Simulation summary

orthorhombic Mg₂TeS₄ [Fdd2] by r2SCAN meta-GGA → electric field gradient Vzz at Mg 0.64 ×10²¹ V/m², electric field gradient asymmetry η at the magnesium nucleus 0.67, Mg quadrupolar coupling constant CQ (absolute value) 3.06 MHz, highest pure quadrupole resonance frequency of magnesium 0.855 MHz, electric field gradient Vzz at Te -9.55 ×10²¹ V/m², electric field gradient asymmetry η at the tellurium nucleus 0.87
Bi2Te2Se0.467S0.533 [R-3m], random alloy by r2SCAN+rVV10 → mean first-shell distance R for Bi–Se pairs 3.08 Å, mean first-shell distance R for Bi–S pairs 3.02 Å
Sr2PdZn3Sn4 [P-4m2] by r2SCAN meta-GGA → density of states at the Fermi energy 0.35 per eV per atom
Cu2SnP [Pmmn], 119Sn Mössbauer spectrum by r2SCAN meta-GGA → Sn isomer shift relative to CaSnO₃ or SnO₂ 2.45 mm/s, quadrupole splitting ΔEQ of Sn -0.57 mm/s, electric field gradient Vzz at Sn 6.42 ×10²¹ V/m², electric field gradient asymmetry η at the tin nucleus 0.67